Computed values

DFT-r2SCAN gives Zr₇N₈ (P-1) a shortest Zr–N distance of 2.22 Å.
DFT-HSE06 predicts that a B–C defect pair (B_Si–Cᵢ) in Si has a binding energy Eb (energy cost of separating the pair) for B_Si[−] + Cᵢ[+] + h⁺ → (B_Si-Cᵢ)[+] of 1.97 eV, a binding energy Eb (energy cost of separating the pair) for B_Si[−] + Cᵢ[+] → (B_Si-Cᵢ)[0] of 1.82 eV and a binding energy Eb (energy cost of separating the pair) for B_Si[−] + Cᵢ[0] → (B_Si-Cᵢ)[−] of 1.02 eV.
r2SCAN shifted to the HSE06 gap predicts that NaLi₂TlCl₆ (R3) has a n∞ of 1.83, an electronic dielectric constant of 3.34, a real part of the complex refractive index at 589 nm of 1.89, a long-wavelength birefringence of 0.013, a birefringence at a wavelength of 589 nm of 0.014 and an Abbe number (νd) of 18.
r2SCAN+rVV10 gives BiAlCl₆ (P2₁/c) a K0 of 11 GPa.
PBEsol+SOC predicts that FeSi-type PtGa has a phonon cutoff energy of 29 meV.
DFT-r2SCAN gives La₂PdCu₃Zn₄ (P-4m2) a lattice parameter along the a axis of 4.359 Å and a unit cell dimension c of 9.703 Å.
r2SCAN+rVV10 predicts that delafossite YCuO₂ (R-3m) has a shear modulus of elasticity of 36 GPa and a Young's modulus of 98 GPa.
r2SCAN+U gives NiIrO4 (P2/c) an average partial charge on nickel by Bader partitioning of 1.44 e, an average partial charge on iridium by Bader partitioning of 2.23 e and an average partial charge on oxygen by Bader partitioning of -0.92 e.
r2SCAN+rVV10 shifted to the HSE06 gap predicts that RbK₂InBr₄ (P2/m) has a n∞ of 1.79, an electronic dielectric constant of 3.19, a real part of the complex refractive index at 589 nm of 1.84, a long-wavelength birefringence of 0.009, a birefringence at a wavelength of 589 nm of 0.010 and an Abbe number (νd) of 19.
r2SCAN+U gives MnSn₂TeO₈ (Cmmm) a ΔHf of -1.7 eV per atom.
r2SCAN+U predicts that CsCo2PuCl8 (R32) has a saturation magnetization of 0.033 T.
DFT-r2SCAN predicts that La₈CoCu₂ (C2/m) has a Vzz(Co) of -0.30 ×10²¹ V/m², an asymmetry parameter of the electric field gradient at Co of 0.53, a magnitude of CQ(Co) of 3.05 MHz, a maximum cobalt nuclear quadrupole resonance (NQR) frequency of 0.634 MHz, a Vzz(Cu) of 3.81 ×10²¹ V/m² and an asymmetry parameter of the electric field gradient at Cu of 0.77.
DFT-HSE06 predicts that a random alloy of ZnGeAs0.5P1.5 (I-42d) has a theoretical energy band gap of 1.8 eV.
DFT-r2SCAN gives Sc4Pd3Ag (P4/mmm) a R(450 nm) of 22 %, a R(550 nm) of 39 %, a R(633 nm) of 56 % and a R(650 nm) of 60 %.
DFT-r2SCAN gives Sc3ZrP4 (Cmmm) a single-crystal elastic constant C11 of 210 GPa, a single-crystal elastic constant C12 of 40.6 GPa, a single-crystal elastic constant C13 of 85.9 GPa, a single-crystal elastic constant C22 of 258 GPa, a single-crystal elastic constant C23 of 40.1 GPa and a single-crystal elastic constant C33 of 212 GPa.
DFT-r2SCAN predicts that NiPt2Co (P4/mmm) has a calculated density of 15.83 g/cc, an average nearest-neighbor distance of 2.638 Å, a mean interatomic distance between nickel and its 12 nearest neighbouring atoms of 2.662 Å and a mean interatomic distance between platinum and its 12 nearest neighbouring atoms of 2.662 Å.
DFT-HSE06 gives a vacancy–H defect pair (V_O–Hᵢ) in InGaZnO₄ (P2/m) (an ordered alloy) (remark: v_O–H_i(+3) may not be converged; shallow levels aren't counted) a highest thermodynamically stable charge state of 3 e.
r2SCAN+rVV10 gives a (111) slab of AgSn₂P₃ (Cmc2₁) a surface energy σ of 0.8 J m-2.
DFT-r2SCAN gives RuRhZnSi (F-43m) a color coordinate L* of 72, a redness (a*) of -3, a CIE 1976 b* coordinate of -2 and a C* of 4.
r2SCAN+rVV10 predicts that Tm(OH)₂Cl (Pnma) has a root-mean-square displacement of Tm along one axis at 0 K of 0.032 Å, a root-mean-square displacement of O along one axis at 0 K of 0.056 Å, a root-mean-square displacement of H along one axis at 0 K of 0.137 Å and a root-mean-square displacement of Cl along one axis at 0 K of 0.055 Å.
MACE-MPA-0 (machine-learned potential) predicts that a neutral Ti antisite on the Nb site (TiNb) in HfNbTi₃C₅ (R3m) (40-atom cell, from the pure elements) has a defect formation enthalpy ΔHf of -0.6 eV.
DFT-PBEsol gives BaMgPt₂O₆ (Amm2) (remark: without LO-TO splitting) a highest-frequency Γ mode without LO–TO splitting of 703 cm⁻¹.
DFT-r2SCAN gives CsAgAlF6 (C2) (on the lattice of RbAgAlF6) a lowest optical-branch frequency at the BZ center (negative for an imaginary mode) of -47.71 cm⁻¹.
DFT-r2SCAN predicts that CaSe₂O₅ (Pbca) has a Pugh's ratio B/G of 1.34, a longitudinal elastic wave velocity (vl) of 4.19 km/s, a shear wave velocity of 2.56 km/s, a mean acoustic wave velocity of 2.83 km/s, a characteristic Debye temperature Θ of 341 K and a minimum lattice thermal conductivity of 0.85 W m-1 K-1.
DFT-r2SCAN gives Tl2Ba2Ca3Cu4O12 (I4/mmm) a Cu-site μ_spin magnitude (incl. SOC) of 0.45 μB.
DFT-r2SCAN gives ScZr2Zn (I4/mmm) a free-carrier plasma energy without interband screening of 2.71 eV, a minimum Drude plasma frequency over polarization directions of 1.74 eV, a lowest plasmon energy ħω_pl of 14.84 eV, a quasi-static Q_LSPR (−ε1/ε2) at 633 nm of 0.25, a solar absorptance of an opaque sample of 40 % and a visible light transmission (VLT) through a 10 nm film of 27 %.
DFT-r2SCAN predicts that PdSbTe (P213) has a mean phonon frequency ⟨ω⟩ for Pd atoms of 129 cm⁻¹, a mean phonon frequency ⟨ω⟩ for Sb atoms of 119 cm⁻¹ and a mean phonon frequency ⟨ω⟩ for Te atoms of 112 cm⁻¹.
DFT-r2SCAN predicts that Y3Pd2Al9 (Immm) has a shear modulus of elasticity of 59.7 GPa, a Young's modulus of 148 GPa, a Poisson's ratio of 0.23, a calculated density of 4.60 g/cc, an inverse volume compressibility of 91.3 GPa and a universal anisotropy of 0.64.
r2SCAN+U predicts that CdCoSnO₄ (Imma) has a magnetic moment of 0.0 μ_B/atom.
r2SCAN+rVV10 predicts that RbTl₂U₃Se₈ (Cm) has a V/N of 34 Å³/atom.
DFT-r2SCAN predicts that Ca₅Au₂Ga (I4/mcm) has a calcium 3d density of states at the Fermi energy per eV per calcium atom of 0.43, a gold 5d density of states at the Fermi energy per eV per gold atom of 0.036, a gallium 4s density of states at the Fermi energy per eV per gallium atom of 0.020 and a gallium 4p density of states at the Fermi energy per eV per gallium atom of 0.75.
r2SCAN+rVV10 with HSE06 band edges predicts that monolayer PtO₂ stacked on monolayer CdPSe₃ has a CBO (PtO₂ relative to CdPSe₃) of -0.818 eV.